DFT results

formula	symmetry	method	remark	magnetic moment per atom [μ_B/atom]
MoAuAl$_2$	P4/mmm	r2SCAN	-	0.0
Y$_9$C	R$\bar{3}$m	r2SCAN	the magnetic order is undecided	0.3